{"compound": "LaBiO₄", "space_group": "P2₁/c", "method": "r2SCAN with spin–orbit coupling", "remark": "The undoped crystal's own electrons and holes change the coefficient by 10 μV/K or more up to 10¹⁸ per cm³ at 900 K, and the second set's often at heavier doping and lower temperature too. Those values hang on the gap, and on giving electrons and holes the same relaxation time. r2SCAN usually makes a gap too narrow. HSE06 gives these bands a gap of 2.23 eV", "S_undoped(900 K) [uV/K]": -682}
{"compound": "BaTiN2", "space_group": "P4/nmm", "method": "r2SCAN with spin–orbit coupling", "remark": "The undoped crystal's own electrons and holes change the coefficient by 10 μV/K or more up to 10¹⁸ per cm³ at 900 K, and the second set's often at heavier doping and lower temperature too. Those values hang on the gap, and on giving electrons and holes the same relaxation time. r2SCAN usually makes a gap too narrow. HSE06 gives these bands a gap of 1.74 eV", "intrinsic Seebeck coefficient along the a axis at 600 K [uV/K]": -363, "intrinsic Seebeck coefficient along the a axis at 900 K [uV/K]": -212}
{"compound": "HgGa4As4Se", "space_group": "R3m", "method": "r2SCAN with spin–orbit coupling", "remark": "The undoped crystal's own electrons and holes change the coefficient by 10 μV/K or more up to 10¹⁸ per cm³ at 600 K and up to 10¹⁹ at 900 K, and the second set's often at heavier doping and lower temperature too. Those values, of which some even have their sign reversed, hang on the gap, and on giving electrons and holes the same relaxation time. r2SCAN usually makes a gap too narrow. HSE06 gives these bands a gap of 0.90 eV", "S_undoped(300 K) [uV/K]": -621, "S_undoped(600 K) [uV/K]": -351, "S_undoped(900 K) [uV/K]": -248}
{"compound": "Ba2CaGa2P4", "space_group": "C2/m", "method": "r2SCAN with spin–orbit coupling", "remark": "The undoped crystal's own electrons and holes change the coefficient by 10 μV/K or more up to 10¹⁹ per cm³ at 600 K and up to 10²⁰ at 900 K, and the second set's often at heavier doping and lower temperature too. Those values, of which some even have their sign reversed, hang on the gap, and on giving electrons and holes the same relaxation time. r2SCAN usually makes a gap too narrow. HSE06 gives these bands a gap of 0.86 eV", "Seebeck coefficient S of the undoped material at 300 K along the principal axis of lowest conductivity [uV/K]": -209, "Seebeck coefficient S of the undoped material at 600 K along the principal axis of lowest conductivity [uV/K]": -132, "Seebeck coefficient S of the undoped material at 900 K along the principal axis of lowest conductivity [uV/K]": -84}
{"compound": "ordered Bi₂Se₀.₅S₂.₅", "space_group": "C2/m", "method": "HSE06 with spin–orbit coupling", "Seebeck coefficient along the most conductive principal axis at 300 K without doping [uV/K]": -585, "Seebeck coefficient along the most conductive principal axis at 600 K without doping [uV/K]": -327, "Seebeck coefficient along the most conductive principal axis at 900 K without doping [uV/K]": -236, "Seebeck coefficient α without doping (second most conductive axis, T = 300 K) [uV/K]": -577, "Seebeck coefficient α without doping (second most conductive axis, T = 600 K) [uV/K]": -355, "Seebeck coefficient α without doping (second most conductive axis, T = 900 K) [uV/K]": -275}
{"compound": "Cu₂CdSnSe₂S₂", "space_group": "Fmm2", "method": "r2SCAN with spin–orbit coupling", "remark": "The undoped crystal's own electrons and holes change the coefficient by 10 μV/K or more up to 10¹⁸ per cm³ at 300 K, up to 10¹⁹ at 600 K and up to 10²⁰ at 900 K, and the second set's often at heavier doping and lower temperature too. Those values, of which some even have their sign reversed, hang on the gap, and on giving electrons and holes the same relaxation time. r2SCAN usually makes a gap too narrow. HSE06 gives these bands a gap of 0.82 eV", "intrinsic Seebeck coefficient along the a axis at 300 K [uV/K]": -272, "intrinsic Seebeck coefficient along the a axis at 600 K [uV/K]": -128, "intrinsic Seebeck coefficient along the a axis at 900 K [uV/K]": -86, "b-axis Seebeck coefficient α_b (undoped, T = 300 K) [uV/K]": -190, "b-axis Seebeck coefficient α_b (undoped, T = 600 K) [uV/K]": -83, "b-axis Seebeck coefficient α_b (undoped, T = 900 K) [uV/K]": -51}
{"compound": "NaBaBi", "space_group": "P-62m", "method": "HSE06 with spin–orbit coupling", "intrinsic Seebeck coefficient along the a axis at 300 K [uV/K]": -717, "intrinsic Seebeck coefficient along the a axis at 600 K [uV/K]": -402, "intrinsic Seebeck coefficient along the a axis at 900 K [uV/K]": -286, "Seebeck coefficient S_c of the undoped material at 600 K [uV/K]": -70, "Seebeck coefficient S_c of the undoped material at 900 K [uV/K]": -97}
{"compound": "CuSnAsS₄", "space_group": "Imma", "method": "r2SCAN with spin–orbit coupling", "remark": "The undoped crystal's own electrons and holes change the coefficient by 10 μV/K or more up to 10¹⁸ per cm³ at 300 K, up to 10¹⁹ at 600 K and up to 10²⁰ at 900 K, and the second set's often at heavier doping and lower temperature too. Those values, of which some even have their sign reversed, hang on the gap, and on giving electrons and holes the same relaxation time. r2SCAN usually makes a gap too narrow. HSE06 gives these bands a gap of 0.66 eV", "Seebeck coefficient S_c of the undoped material at 300 K [uV/K]": -412, "Seebeck coefficient S_c of the undoped material at 600 K [uV/K]": -253, "Seebeck coefficient S_c of the undoped material at 900 K [uV/K]": -190}
{"compound": "Cu₂Ga₂TeS₃", "space_group": "C2", "method": "HSE06 with spin–orbit coupling", "S_undoped(900 K) [uV/K]": -618}
{"compound": "Bi4SiSe7", "space_group": "P-3m1", "method": "HSE06 with spin–orbit coupling", "S_undoped(300 K) [uV/K]": -191, "S_undoped(600 K) [uV/K]": -147, "S_undoped(900 K) [uV/K]": -122}
{"compound": "AgGaSnTe4", "space_group": "I-4", "method": "r2SCAN with spin–orbit coupling", "remark": "The undoped crystal's own electrons and holes change the coefficient by 10 μV/K or more up to 10¹⁹ per cm³ at 900 K, and the second set's often at heavier doping and lower temperature too. Those values hang on the gap, and on giving electrons and holes the same relaxation time. r2SCAN usually makes a gap too narrow. HSE06 gives these bands a gap of 0.96 eV", "intrinsic Seebeck coefficient along the a axis at 300 K [uV/K]": 379, "intrinsic Seebeck coefficient along the a axis at 600 K [uV/K]": 93, "intrinsic Seebeck coefficient along the a axis at 900 K [uV/K]": 39, "Seebeck coefficient S_c of the undoped material at 300 K [uV/K]": -311, "Seebeck coefficient S_c of the undoped material at 600 K [uV/K]": -183, "Seebeck coefficient S_c of the undoped material at 900 K [uV/K]": -103}
{"compound": "CuZn₂GaTe₄", "space_group": "I4̄2m", "method": "HSE06 with spin–orbit coupling", "intrinsic Seebeck coefficient along the a axis at 900 K [uV/K]": -232, "Seebeck coefficient S_c of the undoped material at 900 K [uV/K]": -29}
{"compound": "platinum sesquisulfide", "space_group": "R3̄m", "method": "r2SCAN with spin–orbit coupling", "remark": "The undoped crystal's own electrons and holes change the coefficient by 10 μV/K or more up to 10²¹ per cm³ at 300 K, up to 10²¹ at 600 K and up to 10²¹ at 900 K, and the second set's often at heavier doping and lower temperature too. Those values hang on the overlap, and on giving electrons and holes the same relaxation time. r2SCAN can close a real gap. HSE06 gives these bands no gap", "S_undoped(300 K) [uV/K]": 9, "S_undoped(600 K) [uV/K]": 18, "S_undoped(900 K) [uV/K]": 26}
{"compound": "wurtzite-stannite CZGeS", "space_group": "Pmn2₁", "method": "r2SCAN with spin–orbit coupling", "remark": "The undoped crystal's own electrons and holes change the coefficient by 10 μV/K or more up to 10¹⁸ per cm³ at 900 K, and the second set's often at heavier doping and lower temperature too. Those values hang on the gap, and on giving electrons and holes the same relaxation time. r2SCAN usually makes a gap too narrow. HSE06 gives these bands a gap of 1.77 eV", "S_undoped(600 K) [uV/K]": -505, "S_undoped(900 K) [uV/K]": -330}
{"compound": "Ag₅BiF₈", "space_group": "I4̄m2", "method": "r2SCAN with spin–orbit coupling", "remark": "The holes are so heavy that they may hop rather than move in bands, which the calculation assumes", "S_undoped(900 K) [uV/K]": -814}
{"compound": "Bi₂Ge₃S₆", "space_group": "C2/m", "method": "r2SCAN with spin–orbit coupling", "remark": "The undoped crystal's own electrons and holes change the coefficient by 10 μV/K or more up to 10¹⁸ per cm³ at 300 K, up to 10¹⁹ at 600 K and up to 10²⁰ at 900 K, and the second set's often at heavier doping and lower temperature too. Those values, of which some even have their sign reversed, hang on the gap, and on giving electrons and holes the same relaxation time. r2SCAN usually makes a gap too narrow. HSE06 gives these bands a gap of 0.38 eV", "Seebeck coefficient along the most conductive principal axis at 300 K without doping [uV/K]": -167, "Seebeck coefficient along the most conductive principal axis at 600 K without doping [uV/K]": -155, "Seebeck coefficient along the most conductive principal axis at 900 K without doping [uV/K]": -124, "Seebeck coefficient α without doping (second most conductive axis, T = 300 K) [uV/K]": 19, "Seebeck coefficient α without doping (second most conductive axis, T = 600 K) [uV/K]": -82, "Seebeck coefficient α without doping (second most conductive axis, T = 900 K) [uV/K]": -124}
{"compound": "Li₈Pb₃", "space_group": "R3̄m", "method": "HSE06 with spin–orbit coupling", "S_undoped(300 K) [uV/K]": 1, "S_undoped(600 K) [uV/K]": 3, "S_undoped(900 K) [uV/K]": 5}
{"compound": "Cd₂Sn₂AsP₃", "space_group": "C2", "method": "r2SCAN with spin–orbit coupling", "remark": "The undoped crystal's own electrons and holes change the coefficient by 10 μV/K or more up to 10¹⁸ per cm³ at 900 K, and the second set's often at heavier doping and lower temperature too. Those values hang on the gap, and on giving electrons and holes the same relaxation time. r2SCAN usually makes a gap too narrow. HSE06 gives these bands a gap of 0.99 eV", "Seebeck coefficient along the most conductive principal axis at 600 K without doping [uV/K]": -363, "Seebeck coefficient along the most conductive principal axis at 900 K without doping [uV/K]": -228, "Seebeck coefficient α without doping (second most conductive axis, T = 600 K) [uV/K]": -369, "Seebeck coefficient α without doping (second most conductive axis, T = 900 K) [uV/K]": -229, "Seebeck coefficient S of the undoped material at 600 K along the principal axis of lowest conductivity [uV/K]": -373, "Seebeck coefficient S of the undoped material at 900 K along the principal axis of lowest conductivity [uV/K]": -229}
{"compound": "Sr3GaN3", "space_group": "P63/m", "method": "HSE06 with spin–orbit coupling", "S_undoped(900 K) [uV/K]": -614}
{"compound": "ordered HgTe₀.₂₅S₀.₇₅", "space_group": "Pmn2₁", "method": "r2SCAN with spin–orbit coupling", "remark": "The undoped crystal's own electrons and holes change the coefficient by 10 μV/K or more up to 10¹⁹ per cm³ at 300 K, up to 10²⁰ at 600 K and up to 10²⁰ at 900 K, and the second set's often at heavier doping and lower temperature too. Those values, of which some even have their sign reversed, hang on the gap, and on giving electrons and holes the same relaxation time. r2SCAN usually makes a gap too narrow", "intrinsic Seebeck coefficient along the a axis at 300 K [uV/K]": -59, "intrinsic Seebeck coefficient along the a axis at 600 K [uV/K]": -56, "intrinsic Seebeck coefficient along the a axis at 900 K [uV/K]": -54, "b-axis Seebeck coefficient α_b (undoped, T = 300 K) [uV/K]": -85, "b-axis Seebeck coefficient α_b (undoped, T = 600 K) [uV/K]": -74, "b-axis Seebeck coefficient α_b (undoped, T = 900 K) [uV/K]": -69}
{"compound": "silver plumbite", "space_group": "C2/c", "method": "r2SCAN with spin–orbit coupling", "Seebeck coefficient along the most conductive principal axis at 900 K without doping [uV/K]": 146, "Seebeck coefficient α without doping (second most conductive axis, T = 900 K) [uV/K]": -575, "Seebeck coefficient S of the undoped material at 900 K along the principal axis of lowest conductivity [uV/K]": -755}
{"compound": "ordered Sn₀.₂₅Ge₀.₇₅S", "space_group": "Pm", "method": "HSE06 with spin–orbit coupling", "Seebeck coefficient along the most conductive principal axis at 900 K without doping [uV/K]": -382, "Seebeck coefficient α without doping (second most conductive axis, T = 900 K) [uV/K]": -556, "Seebeck coefficient S of the undoped material at 900 K along the principal axis of lowest conductivity [uV/K]": 213}
{"compound": "ZnInGeAs₃", "space_group": "Cm", "method": "r2SCAN with spin–orbit coupling", "remark": "The undoped crystal's own electrons and holes change the coefficient by 10 μV/K or more up to 10¹⁹ per cm³ at 300 K, up to 10¹⁹ at 600 K and up to 10²⁰ at 900 K, and the second set's often at heavier doping and lower temperature too. Those values, of which some even have their sign reversed, hang on the gap, and on giving electrons and holes the same relaxation time. r2SCAN usually makes a gap too narrow. HSE06 gives these bands a gap of 0.25 eV", "S_undoped(300 K) [uV/K]": -45, "S_undoped(600 K) [uV/K]": -57, "S_undoped(900 K) [uV/K]": -61}
{"compound": "BiAsSe₃", "space_group": "P2₁/m", "method": "r2SCAN with spin–orbit coupling", "remark": "The undoped crystal's own electrons and holes change the coefficient by 10 μV/K or more up to 10¹⁸ per cm³ at 300 K, up to 10¹⁹ at 600 K and up to 10²⁰ at 900 K, and the second set's often at heavier doping and lower temperature too. Those values hang on the gap, and on giving electrons and holes the same relaxation time. r2SCAN usually makes a gap too narrow. HSE06 gives these bands a gap of 0.30 eV", "S_undoped(300 K) [uV/K]": 31, "S_undoped(600 K) [uV/K]": 41}